Calculated properties

Formula & Space group & System & measured & Method & Remark & Result \\
\hline
Ba$_4$Pd$_3$Si & Pmm2 & - & - & r²SCAN & - & rigidity modulus 9.6 GPa; E 25.9 GPa; Poisson's ratio ν 0.35; D$_{calc}$ 5.87 g/cm³; bulk modulus of elasticity 26.5 GPa; universal anisotropy index A^U 1.1 \\
In$_2$TiO$_5$ & Pnma & Ti vacancy defect & - & r²SCAN with HSE06 band edges & - & unpaired-electron count n$_{unp}$ at a net charge of +4 0.00; unpaired-electron count n$_{unp}$ at a net charge of +3 1; unpaired-electron count n$_{unp}$ at a net charge of +2 0.00; unpaired-electron count n$_{unp}$ at a net charge of +1 1; unpaired-electron count n$_{unp}$ at a net charge of 0 2; unpaired-electron count n$_{unp}$ at a net charge of -1 1 \\
HoNiSn & P$\bar{6}$2m & - & - & r²SCAN & - & shortest Ni–Sn bond length 2.68 angstrom; shortest Ho–Ni bond length 2.92 angstrom \\
Hf$_2$N$_2$Se & Immm & - & - & r²SCAN & - & lowest zone-center optical phonon frequency (negative if imaginary) 54.96 cm^-1; average electronic part of the relative permittivity 7.466; static refractive index n(0) averaged over directions 2.732 \\
amorphous Al74Si18B8 oxynitride with 34% N & - & - & - & r²SCAN+rVV10 & a learned potential made the glass & longitudinal acoustic (LA) sound velocity v$_{LA}$ 8.34 km/s; transverse sound velocity 4.67 km/s \\
FrPuF$_6$ & R$\bar{3}$ & - & - & r²SCAN+U & - & magnitude of the spin contribution to the plutonium magnetic moment in the presence of SOC 2.52 Bohr magnetons; total spin moment M$_{spin}$ with spin–orbit coupling (SOC) 2.85 μB per formula unit \\
HfRhIr$_2$ & P4/mmm & - & - & r²SCAN & - & interband ε$_2$ at 3 eV 27; interband ε$_2$ at 5 eV 15 \\
Li$_2$SeBr$_6$ & P$\bar{3}$1m & - & - & r²SCAN+rVV10 & - & heat of formation -0.86 eV per atom \\
η-Ti$_4$Ni$_2$O & - & - & - & vdW-DF-cx & - & net spin moment 0.05 Bohr magnetons per atom \\
Cs2LiScBi2 & Ibam & - & - & r²SCAN+rVV10 & - & electron effective mass m$_e$* along the c direction 1.4 m₀; electron effective mass along a 2.2 m₀; electron m* (∥ b) 15 m₀ \\
MoO$_3$ & Cmcm & - & MoO3 (Pnma): density = 4.696 g/cm³ (299 K) & r²SCAN & - & rigidity modulus 49.7 GPa; E 128 GPa; Poisson's ratio ν 0.29; D$_{calc}$ 4.18 g/cm³; bulk modulus of elasticity 93.0 GPa; universal anisotropy index A^U 1.1 \\
BiO(NO$_3$) & Pcca & - & - & r²SCAN+rVV10 & - & highest lattice vibrational frequency 1639 cm^-1; highest long-wavelength LO phonon frequency ω$_{LO}$ 1639 cm^-1; mean phonon frequency 463 cm^-1; Debye temperature θ$_D$ from the average phonon frequency 888 K; largest gap in the phonon spectrum 308 cm^-1; ZPVE 86.1 meV atom⁻¹ \\
VCu$_5$ & Cmmm & - & - & GGA-PBEsol & not the ground state & near-Fermi-level density of states (DOS, window half-width ≈ 0.2 eV) 0.726 states/eV per atom; spin polarization ratio near the Fermi energy 23.80 %; Hill shear modulus 55.24 GPa; Young's modulus E in the Hill approximation 148.7 GPa; largest atomic spin magnetic moment 1.542 Bohr magnetons; polycrystalline Poisson's ratio ν (Hill average) 0.346 \\
NaAsS$_2$ & P2$_1$/c & evaluated at temperature T = 300 K & - & r²SCAN & - & median velocity of phonons carrying heat along the best-conducting direction 1.7 km/s; median relaxation time of heat-carrying phonons along the highest-κ direction 6.2 ps \\
amorphous Si67La23Al10 oxynitride with 29% N & - & - & - & r²SCAN & a learned potential made the glass & DC dielectric constant 10.620 \\
NaLi$_2$AuO$_2$ & Pnnm & - & - & r²SCAN shifted to the HSE06 gap & - & RI (long-wavelength limit) 2.07; optical dielectric constant 4.27; real part of the complex refractive index at 589 nm 2.15; double refraction at long wavelengths 0.124; refractive-index anisotropy at 589 nm 0.180; V$_d$ 17 \\
MgHfPt$_2$ & Cmcm & - & - & r²SCAN & - & Hf 5d projected DOS at the Fermi level (states/eV per Hf atom) 0.74; Pt 5d projected DOS at the Fermi level (states/eV per Pt atom) 0.28 \\
Sr2CaBN3 & P4/mmm & Nd on Ca's site & - & r²SCAN with HSE06 band edges & 4f levels left out & E(+1/0) - E$_{VBM}$ 1.70 eV; E$_{CBM}$ - E(+1/0) 0.00 eV \\
Cs$_3$CdCl$_5$ & I4/mcm & - & - & r²SCAN+rVV10 & - & volume per atom 34.4 Å3/atom \\
C$_{12}$H$_{12}$N$_2$O$_2$S & P$\bar{1}$ & - & - & r²SCAN+rVV10 & - & ΔE$_{hull}$ 172 meV atom⁻¹; crystal binding energy relative to isolated atoms 4.98 eV per atom; D$_{calc}$ 1.51 g/cm³ \\
KC$_3$O$_3$ & Fddd & - & - & r²SCAN + spin-orbit coupling & The undoped crystal's own electrons and holes change the coefficient by 10 μV/K or more up to 10¹⁸ per cm³ at 900 K, and the second set's often at heavier doping and lower temperature too. Those values hang on the gap, and on giving electrons and holes the same relaxation time. r2SCAN usually makes a gap too narrow. HSE06 gives these bands a gap of 1.79 eV; The holes are so heavy that they may hop rather than move in bands, which the calculation assumes & relaxation-time-normalized electrical conductivity of the undoped crystal at 900 K 0.0019 ×10¹⁸ per Ω m s \\
NaBCl4 & I-42m & - & - & HSE & - & computed min. direct gap 7.18 eV; computed E$_g$^SOC 6.75 eV \\
ZrMn$_6$Si$_6$ & P6/mmm & - & - & r²SCAN & - & elastic constant C$_{11}$ 354 GPa; elastic constant C$_{12}$ 83.6 GPa; elastic constant C$_{13}$ 67.4 GPa; elastic constant C$_{33}$ 418 GPa; elastic constant C$_{44}$ 114 GPa \\
Ti$_3$Au & P4/mmm & - & - & EAM (force field) & doubtful: it relaxed to a cell whose proportions differ from the given one's by over 8%; without LO-TO splitting & highest Γ-point phonon frequency 257 cm^-1 \\
Ta$_8$Nb$_4$Si$_4$C$_{15}$P & P3m1 & - & - & GGA-PBEsol & - & near-Fermi-level density of states (DOS, window half-width ≈ 0.4 eV) 0.389 states/eV per atom \\
ScNi$_2$RuB & P4/mmm & - & - & r²SCAN & - & n(B 2p) per atom summed over filled states 2.7; occupied B 2p band center relative to the Fermi level -4.68 eV \\
TiNb$_2$Bi & Cmcm & - & - & r²SCAN & - & shortest Ti–Nb bond length 2.82 angstrom; nearest-neighbour spacing d(Nb–Nb) 2.86 angstrom; shortest Ti–Bi bond length 2.93 angstrom \\
Y$_4$N$_2$S$_3$ & C2/m & - & - & r²SCAN & without LO-TO splitting & highest Γ-point phonon frequency 662 cm^-1 \\
Zr$_3$VPd$_{12}$ & P4/mmm & - & - & r²SCAN & - & nearest-neighbour spacing d(Pd–Pd) 2.77 angstrom; shortest V–Pd bond length 2.77 angstrom; shortest Zr–Pd bond length 2.78 angstrom \\
Bi$_5$SbS$_4$Te$_5$ & P3m1 & - & - & r²SCAN+D3(BJ) & - & volume per atom 30.4 Å3/atom \\
MnSn$_2$O$_6$ & P4$_2$/mnm & - & - & r²SCAN+U & - & maximum magnetic moment on an individual atom 2.67 Bohr magnetons; μ$_{0M}$ 0.35 T; energy by which FM order is favored over the best competing order 4 meV per magnetic atom \\
I41md TaAs(103) on Fm-3m CaF2(111) & - & - & - & r²SCAN+rVV10 with HSE06 band edges & this method failed a lab check: a barrier's change between two metals on one substrate & Schottky barrier height for electrons 3.32 eV; Schottky barrier height for holes 6.18 eV \\